Within r2SCAN, Sr3Au4In4 (Immm) is found to have an E_hull of 0.0 meV/atom, a cohesive energy (E_coh) of 3.30 eV per atom, an electronic density of states at the Fermi level N(E_F) of 0.36 per eV per atom, a bare Sommerfeld coefficient of 9.2 mJ/(mol K²), a density of 8.93 g/cm3 and a formation energy per atom including spin-orbit coupling of -0.708 eV per atom.
Within r²SCAN, harmonic, at constant volume, AgCu2TaS4 (P-42m, #111) is found to have a harmonic heat capacity C_V at 298 K (r2SCAN) of 181.6 J/(mol K).
Within r2SCAN, KPr(SeO4)2 (P21/c) is found to have a phonon entropy S_ph(50 K) of 26 J/(mol K), a phonon entropy S_ph(100 K) of 86 J/(mol K), a phonon entropy S_ph(200 K) of 192 J/(mol K), a phonon entropy S_ph(298 K) of 274 J/(mol K), a phonon entropy S_ph(600 K) of 449 J/(mol K) and a phonon entropy S_ph(1000 K) of 593 J/(mol K).
C10H10AuN2O2S8 (P2_1/c, #14) was studied in r²SCAN+rVV10, where its E_hull equals 221 meV/atom, its cohesive energy (E_coh) equals 4.46 eV per atom, its electronic density of states at the Fermi level N(E_F) equals 0.13 per eV per atom, its bare Sommerfeld coefficient equals 9.9 mJ/(mol K²), its density equals 2.58 g/cm3 and its formation energy per atom including spin-orbit coupling equals -0.090 eV per atom.
Mg2Zr4Ti (Cmmm, #65) was studied in r2SCAN, where its E_hull equals 95 meV/atom, its cohesive energy (E_coh) equals 4.33 eV per atom, its electronic density of states at the Fermi level N(E_F) equals 0.86 per eV per atom, its bare Sommerfeld coefficient equals 14.14 mJ/(mol K²) and its density equals 4.78 g/cm3.
Within r²SCAN, quasi-harmonic to first order, at constant pressure, with the electrons' part, if any, MgCu6Zn5 (P-3m1, #164) is found to have a r2SCAN-calculated heat capacity Cp at room temperature of 298 J/(mol K).
Within r2SCAN, Mg3HfCu8 (P3m1, #156) is found to have an E_hull of 4 meV/atom, a cohesive energy (E_coh) of 3.69 eV per atom, an electronic density of states at the Fermi level N(E_F) of 0.50 per eV per atom, a bare Sommerfeld coefficient of 14.3 mJ/(mol K²), a density of 7.48 g/cm3 and a formation energy per atom including spin-orbit coupling of -0.136 eV per atom.
Sc2CoPdC (P4/mmm) was studied in r2SCAN, where its E_hull equals 26 meV/atom, its cohesive energy (E_coh) equals 5.49 eV per atom, its electronic density of states at the Fermi level N(E_F) equals 0.52 per eV per atom, its bare Sommerfeld coefficient equals 6.10 mJ/(mol K²) and its density equals 5.94 g/cm3.
TiGe (Cmcm) (on the lattice of ZrGe) was studied in PBEsol+DMFT, where its Sommerfeld coefficient γ equals 4.188 mJ/(mol K²).
Ca8PbCu7F32 (Cmmm, #65) (element: Pb) was studied in a learned potential, harmonic, on a structure that the potential relaxed and DFT didn't, where its upper-to-lower edge frequency ratio of the lowest phonon band gap (machine-learning potential, 1 if no gap) equals 1, its ZPE (MLIP) equals 49.1 meV/atom, its MLIP vibrational entropy S_vib at 298 K equals 1186 J/(mol K), its MLIP-predicted mean lead phonon frequency equals 87 1/cm and its MLIP-predicted per-axis RMS thermal displacement of Pb atoms at 298 K equals 0.108 Å.
ZrV4Ru5 (P4/mmm, #123) was studied in r2SCAN, where its E_hull equals 45 meV/atom, its cohesive energy (E_coh) equals 5.95 eV per atom, its electronic density of states at the Fermi level N(E_F) equals 0.87 per eV per atom, its bare Sommerfeld coefficient equals 20.6 mJ/(mol K²) and its density equals 9.34 g/cm3.
Experiment gives KHF2 (I4/mcm) a heat capacity of 76.82 J/(mol K) (tetragonal, 298 K) and a standard entropy of 104.3 J/(mol K) (298 K). α-KHF2 was studied in PBEsol (remark: doubtful), where its mean coefficient of linear thermal expansion at room temperature equals 48.04 ppm/K, its CTE perpendicular to c at room temperature equals 41.28 ppm/K, its linear thermal expansivity along c at room temperature equals 61.54 ppm/K, its Grüneisen constant γ at room temperature equals 1.909, its heat capacity C_p at room temperature equals 75.80 J/(mol K) and its 298.15 K entropy equals 102.56 J/(mol K).
Ti4Ni3Ir (R-3m, #166) was studied in r2SCAN, where its E_hull equals 43 meV/atom, its cohesive energy (E_coh) equals 5.49 eV per atom, its electronic density of states at the Fermi level N(E_F) equals 1.06 per eV per atom, its bare Sommerfeld coefficient equals 20.00 mJ/(mol K²), its density equals 8.43 g/cm3 and its formation energy per atom including spin-orbit coupling equals -0.517 eV per atom.
Within r2SCAN, Dy4RhCd (F-43m, #216) is found to have an E_hull of 0.0 meV/atom, an electronic density of states at the Fermi level N(E_F) of 0.74 per eV per atom, a bare Sommerfeld coefficient of 10.50 mJ/(mol K²) and a density of 9.32 g/cm3.
Within PBEsol+DMFT, MoMn5 (C2/m, #12) is found to have a Sommerfeld coefficient γ of 109.50 mJ/(mol K²).
Within r2SCAN, Ti2TaNb (P4/mmm, #123) is found to have an E_hull of 98 meV/atom, a cohesive energy (E_coh) of 5.84 eV per atom, an electronic density of states at the Fermi level N(E_F) of 1.18 per eV per atom, a bare Sommerfeld coefficient of 11.16 mJ/(mol K²), a density of 8.67 g/cm3 and a formation energy per atom including spin-orbit coupling of 0.089 eV per atom.
Within r2SCAN, Ta5W4Mn (P4/mmm) is found to have an E_hull of 30 meV/atom, a cohesive energy (E_coh) of 7.57 eV per atom, an electronic density of states at the Fermi level N(E_F) of 0.57 per eV per atom, a bare Sommerfeld coefficient of 13.3 mJ/(mol K²), a density of 17.26 g/cm3 and a formation energy per atom including spin-orbit coupling of -0.082 eV per atom.
Within r²SCAN+U, sarcopside-type Co3(PO4)2 is found to have a constant-volume heat capacity at 50 K of 29 J/(mol K), a constant-volume heat capacity at 100 K of 90 J/(mol K), a constant-volume heat capacity at 200 K of 172 J/(mol K), a constant-volume heat capacity at 298 K of 220 J/(mol K), a constant-volume heat capacity at 600 K of 285 J/(mol K) and a constant-volume heat capacity at 1000 K of 308 J/(mol K).
Within r2SCAN, KGa(SeO3)2 (Pnma) is found to have a constant-volume heat capacity at 50 K of 41 J/(mol K), a constant-volume heat capacity at 100 K of 95 J/(mol K), a constant-volume heat capacity at 200 K of 157 J/(mol K), a constant-volume heat capacity at 298 K of 191 J/(mol K), a constant-volume heat capacity at 600 K of 230 J/(mol K) and a constant-volume heat capacity at 1000 K of 242 J/(mol K).
Within PBEsol+DMFT, CoCuAl (I4mm) (at 8 GPa) is found to have a Sommerfeld coefficient γ of 3.750 mJ/(mol K²).
Within PBEsol+DMFT, Y2TiMoCSi2 (P1, #1) is found to have a Sommerfeld coefficient γ of 14.140 mJ/(mol K²).
Within r²SCAN+rVV10, a-Hf0.57Si0.35Mg0.08O1.92 (remark: a learned potential made the glass) is found to have a phonon entropy at room temperature of 2.15 k_B per atom and a zero-point energy of 80.9 meV/atom.
Within r²SCAN+rVV10, YbI2 (P-3m1, #164) is found to have a phonon entropy S_ph(50 K) of 36.9 J/(mol K), a phonon entropy S_ph(100 K) of 77.7 J/(mol K), a phonon entropy S_ph(200 K) of 126.3 J/(mol K), a phonon entropy S_ph(298 K) of 155.4 J/(mol K), a phonon entropy S_ph(600 K) of 207.6 J/(mol K) and a phonon entropy S_ph(1000 K) of 245.7 J/(mol K).
NiGaGe (R-3m) was studied in r2SCAN, where its E_hull equals 40 meV/atom, its cohesive energy (E_coh) equals 4.05 eV per atom, its electronic density of states at the Fermi level N(E_F) equals 0.32 per eV per atom, its bare Sommerfeld coefficient equals 2.28 mJ/(mol K²) and its density equals 7.49 g/cm3.
Within a learned potential, harmonic, on a structure that the potential relaxed and DFT didn't, Hf14ZrMoO32 (P1, #1) (element: Mo) is found to have an upper-to-lower edge frequency ratio of the lowest phonon band gap (machine-learning potential, 1 if no gap) of 1, a ZPE (MLIP) of 70.4 meV/atom, a MLIP vibrational entropy S_vib at 298 K of 864 J/(mol K), a MLIP-predicted mean molybdenum phonon frequency of 259 1/cm and a MLIP-predicted per-axis RMS thermal displacement of Mo atoms at 298 K of 0.049 Å.
Within PBEsol+DMFT, CrW3 (Immm, #71) is found to have a Sommerfeld coefficient γ of 5.760 mJ/(mol K²).
NaPd3Hg4Tl (P6/mmm, #191) (element: Na) was studied in a learned potential, harmonic, at constant volume, without any electrons' part, on a structure that the potential relaxed and DFT didn't, where its harmonic heat capacity at 298 K by a learned potential equals 219.6 J/(mol K).
Within r2SCAN, Li3InU3Se8 (R-3m, #166) is found to have an E_hull of 43 meV/atom, a cohesive energy (E_coh) of 4.33 eV per atom, an electronic density of states at the Fermi level N(E_F) of 0.24 per eV per atom, a bare Sommerfeld coefficient of 8.5 mJ/(mol K²), a density of 6.47 g/cm3 and a formation energy per atom including spin-orbit coupling of -1.402 eV per atom.
Nb3Fe2Cu (P4/mmm, #123) (on the lattice of Hf3Fe2Cu) was studied in PBEsol+DMFT, where its Sommerfeld coefficient γ equals 45.036 mJ/(mol K²).
Be2Ge2As3P (C2, #5) was studied in r2SCAN, where its constant-volume heat capacity at 50 K equals 33.6 J/(mol K), its constant-volume heat capacity at 100 K equals 83.2 J/(mol K), its constant-volume heat capacity at 200 K equals 140.8 J/(mol K), its constant-volume heat capacity at 298 K equals 166.4 J/(mol K), its constant-volume heat capacity at 600 K equals 190.4 J/(mol K) and its constant-volume heat capacity at 1000 K equals 196.0 J/(mol K).
Within r2SCAN, TiNbVMo (F-43m, #216) is found to have an E_hull of 27 meV/atom, a cohesive energy (E_coh) of 5.42 eV per atom, an electronic density of states at the Fermi level N(E_F) of 0.84 per eV per atom, a bare Sommerfeld coefficient of 7.88 mJ/(mol K²) and a density of 7.36 g/cm3.
a-Si0.72La0.28O1.86 was studied in r²SCAN+rVV10 (remark: a learned potential made the glass), where its phonon entropy at room temperature equals 2.08 k_B per atom and its zero-point energy equals 90.9 meV/atom.